- BaTiF6 (space group Fm-3m): DFT (PBEsol) static relative permittivity 7
- Rb2Pt3S4 (space group Fmmm), at 600 K: r2SCAN+rVV10 100 × F_cubic/F_harmonic at classical thermal displacements 29, percentage share of four-phonon interactions in the scattering of heat-conducting phonons 26, percentage contribution of tunneling to thermal conductivity 12
- Y3Ge5(0001) contact on Ge(111): HSE06 hybrid DFT (remark: an idealized interface; the same calculation in r2SCAN failed its lab check) Schottky barrier height for electrons, φBn 0.11 eV, hole barrier height 0.64 eV
- ZnAu6Zr2 (space group C2/m, no. 12): r2SCAN meta-GGA interband ε2 at 3 eV 15, interband ε2 at 5 eV 11
- Sr2CaPd4Sn3 (space group P-4m2): r2SCAN meta-GGA CIE 1976 lightness 75, a* (CIELAB colour) 8, colour coordinate b* 11, chroma C* 14
- SbB2O4F (space group P32, no. 145), p-type conduction: HSE06 with spin–orbit coupling thermoelectric power at 300 K and a carrier density of 1e+18 cm⁻³ 665 μV/K, thermoelectric power at 300 K and a carrier density of 1e+19 cm⁻³ 467 μV/K, thermoelectric power at 300 K and a carrier density of 1e+20 cm⁻³ 272 μV/K, thermoelectric power at 300 K and a carrier density of 1e+21 cm⁻³ 100 μV/K
- Rh4Ru2Sc3Zr3 (space group I4/mmm, no. 139): DFT (PBEsol) B0 172 GPa
- Si32.6La5.6Al2O26.3N33.5 glass: r2SCAN+rVV10 (remark: a learned potential made the glass; this method failed its lab check; its conductivities tend to be low) Allen–Feldman κ at 100 K 0.388 W/(m K), Allen–Feldman κ at 150 K 0.601 W/(m K), Allen–Feldman κ at 200 K 0.761 W/(m K), Allen–Feldman κ at 250 K 0.880 W/(m K), Allen–Feldman κ at 400 K 1.09 W/(m K), Allen–Feldman κ at 500 K 1.17 W/(m K)
- SbAsTe3 (space group R3m, no. 160): rev-vdW-DF2 IP of the freestanding monolayer 5.04 eV, areal magnetization of an isolated monolayer 0 μB per nm², calculated difference between the minimum direct gap and the fundamental band gap of the freestanding monolayer 0.06 eV, calculated bandgap difference ΔEg (isolated layer minus bulk crystal) 0.52 eV
- Sn6Ru4Gd (space group I-42m, no. 121): r2SCAN meta-GGA shear modulus G 62.9 GPa, Young's modulus 163 GPa, ν 0.29, mass per unit volume 9.13 g/cm³, bulk modulus 130 GPa, Ranganathan–Ostoja-Starzewski anisotropy index 0.06
- SnTi2ScC (space group P4/mmm, no. 123): r2SCAN meta-GGA magnetization 0.11 T, P(EF) 19 %
- Ru2NbHf3 (space group P4/mmm, no. 123): r2SCAN meta-GGA nearest-neighbour bond length d(Hf–Ru) 2.80 Å, nearest-neighbour bond length d(Hf–Nb) 2.98 Å
- ZnTe: NEVPT2 position of the ⁴A_2(⁴F) → ⁴T_1(⁴F) band of Co²⁺ 0.71 eV, Co²⁺ ⁴A_2 → ⁴T_1(P) transition energy 2.28 eV
- Y6Mg23S (space group Fm-3m): r2SCAN meta-GGA shear modulus G 25.3 GPa, Young's modulus 64.0 GPa, ν 0.27, mass per unit volume 2.59 g/cm³, bulk modulus 45.4 GPa, Ranganathan–Ostoja-Starzewski anisotropy index 1.3
- PuLa2Tl3Te6 (space group C2/m, no. 12): r2SCAN+rVV10 Pu 6d electron count per atom (filled states) 2.1, Pu 5f electron count per atom (filled states) 5.3, occupied Pu 5f band center relative to the valence band maximum -0.86 eV, Te 5s electron count per atom (filled states) 1.7, occupied Te 5s band center relative to the valence band maximum -10.49 eV, Te 5p electron count per atom (filled states) 4.4
- CdCu2SiTeS3 (space group Cm, no. 8): r2SCAN meta-GGA elastic modulus c44 38.6 GPa, elastic modulus c55 37.8 GPa, elastic modulus c66 18.0 GPa, elastic modulus c15 0.5 GPa, elastic modulus c25 -1.0 GPa, elastic modulus c35 1.5 GPa
- ULi3O4 (space group I4/mmm, no. 139): r2SCAN+U root mean square atomic displacement (Li, ∥ c, 298 K) 0.135 Å, 298 K rms displacement ⟨u_⊥c²⟩^(1/2) of lithium atoms 0.148 Å, root mean square atomic displacement (U, ∥ c, 298 K) 0.073 Å, 298 K rms displacement ⟨u_⊥c²⟩^(1/2) of uranium atoms 0.055 Å, root mean square atomic displacement (O, ∥ c, 298 K) 0.086 Å, 298 K rms displacement ⟨u_⊥c²⟩^(1/2) of oxygen atoms 0.100 Å
- ordered Sn0.75Ge0.25Se (space group Pm, no. 6): r2SCAN meta-GGA powder d_eff 73.5 pm/V, largest second-harmonic generation d coefficient for all-parallel polarisations 127 pm/V, Miller's rule coefficient Δ 0.029 pm/V
- Ni2ReTi3 (space group P4/mmm, no. 123), uniaxial [100] strain of +1.5%: DFT (PBEsol) average DOS within approximately ±0.2 eV of the Fermi level 1.077 states/eV per atom, total energy per atom referenced to zero strain 1.829 meV per atom, uniaxial stress (tension positive) 2.552 GPa
- Ta2NiO6 (space group P-421m, no. 113): r2SCAN meta-GGA (remark: doubtful) hole effective mass (harmonic mean over directions) 6.289 m0
- Cd0.125Mg0.875Se0.875Te0.125/GaSb on GaSb(110): HSE06 with spin–orbit coupling (remark: this method failed a lab check: barrier for electrons) band offset CBM(GaSb) − CBM(Cd0.125Mg0.875Se0.875Te0.125) -0.040 eV
- Ca2La2N3 (space group C2/m): r2SCAN meta-GGA B0 74 GPa
- LaB6 (space group Pm-3m, no. 221): HSE06 hybrid DFT lattice parameter along the a axis 4.137 Å; vs measured: a = 4.157 Å (single crystal, possible B vacancies, X-ray diffraction)
- Na6Lu8O18 (space group P21/c, no. 14): r2SCAN meta-GGA net spin moment 0.0 μ_B/atom